SrAu2AgZn2 in P-3m1 was studied in DFT-HSE06 (remark: doubtful: it includes the strain energy of another functional's geometry), where its formation energy equals -0.41 eV atom⁻¹.
Within r2SCAN+SOC, monoclinic Cr2N6Y3 in C2/m is found to have a magnetic anisotropy ΔE of 0.040 meV per magnetic atom.
amorphous Sc0.7Zr0.3O1.2N0.3 on GaN was studied in r2SCAN with hybrid band edges (remark: a learned potential made the glass; this method failed a lab check: barrier for electrons), where its electron injection barrier equals 1.148 eV.
Within r2SCAN+rVV10, trigonal LiS7Zr4 in P-3m1 is found to have a cell volume per atom of 20.1 Å3/atom.